Simulation summary

Compound, Symmetry, Functional, Result
trigonal In2AlGaN4, P3m1, PET-OMAD-S (machine-learned potential), conventional cell volume (8 atoms) 105.4 Å³
orthorhombic WPt3, Pmmm, r2SCAN, conventional cell volume 60.92 Å³; number of formula units Z 1
monoclinic Mg3HfZr2N6, C2/m, r2SCAN, conventional cell volume (Z = 2) 272.1 Å³
Cu2GaAlO4, C2/m, PBE, conventional cell volume (16 atoms) 173.7 Å³
monoclinic Nd5Te7, C2/m, r2SCAN, conventional cell volume (Z = 2) 844.1 Å³
cubic Nb2VMo, Fm-3m, MS0, conventional cell volume 257.2 Å³; number of atoms in the cell 16
Pd4Pt4In, I4/mmm, r2SCAN, conventional cell volume 278.6 Å³; number of atoms in the cell 18; volume per atom 15.48 Å³
BaSi2O5, Pnma, r2SCAN+D3, conventional cell volume 476.2 Å³; number of atoms in the cell 32
wurtzite AlP, P63mc, r2SCAN+D4, conventional cell volume 81.50 Å³; number of formula units Z 2
monoclinic Pt3RuGe2Si2, Pm, PBE, conventional cell volume (8 atoms) 126.2 Å³
trigonal ZnSbP, P3m1, rVV10, conventional cell volume 64.38 Å³; number of atoms in the cell 3
tetragonal Cu8Sn, I4/mmm, r2SCAN, conventional cell volume (18 atoms) 226.4 Å³
rhombohedral GeSi3, R3m, PET-OMAD-S (machine-learned potential), conventional cell volume (hexagonal axes) 247.2 Å³; number of formula units Z 3
tetragonal Hf2MnIr, P4/mmm, r2SCAN, conventional cell volume (Z = 1) 65.52 Å³; volume per atom 16.38 Å³
orthorhombic BaRh5Ge2Sb, Cmcm, r2SCAN, conventional cell volume 675.4 Å³; number of atoms in the cell 36
trigonal RbNaIrF6, P312, LDA, conventional cell volume (9 atoms) 153.1 Å³
CaAl2Si2-type BaCd2As2, -, r2SCAN+D3(BJ)-ATM, conventional cell volume 136.4 Å³; number of atoms in the cell 5; volume per atom 27.28 Å³
tetragonal Y3Ru2Ag, P4/mmm, r2SCAN+SOC, conventional cell volume 126.1 Å³; number of atoms in the cell 6
Ni5Al, P-62m, r2SCAN, conventional cell volume 64.98 Å³; number of atoms in the cell 6
orthorhombic TlInCdGeTe4, I222, PBEsol, conventional cell volume (Z = 2) 473.9 Å³
Cs2LiGaF6, Fm-3m, HSE06, conventional cell volume (Z = 4) 634.2 Å³; volume per atom 15.85 Å³
tetragonal MgCdSn2Sb4, I-4, PBEsol, conventional cell volume 1646 Å³; number of atoms in the cell 48
trigonal FeMo2, P-3m1, PBEsol, conventional cell volume 42.15 Å³; number of atoms in the cell 3
monoclinic Mg3Zn5O8, Cm, rigid-ion Morse (force field), conventional cell volume 377.2 Å³; number of formula units Z 2; volume per atom 11.79 Å³
monoclinic AuAg3In2, Pm, r2SCAN, conventional cell volume (Z = 1) 114.6 Å³; volume per atom 19.11 Å³
Nb5C2N3, R-3m, PET-OMat-S (machine-learned potential), "conventional cell volume (hexagonal axes, Z = 3) 337.9 Å³"
tetragonal Pb2SnHf3O9, P4/mmm, MACE-MPA-0 (machine-learned potential), conventional cell volume 214.9 Å³; number of formula units Z 1
Li2UN2, P-3m1, PBEsol, conventional cell volume (5 atoms) 56.43 Å³
monoclinic Ta4Te7S, Pm, rev-vdW-DF2, conventional cell volume 307.5 Å³; number of formula units Z 1; volume per atom 25.63 Å³
rhombohedral Nb3Mo3PtAl, R3, r2SCAN, "conventional cell volume (hexagonal axes, 24 atoms) 390.8 Å³"
orthorhombic ZrSi2 (zirconium disilicide), Fddd, r2SCAN, conventional cell volume (24 atoms) 398.2 Å³
monoclinic AuCu2AsSe3S, Cm, PET-OMAD-S (machine-learned potential), conventional cell volume (Z = 2) 342.9 Å³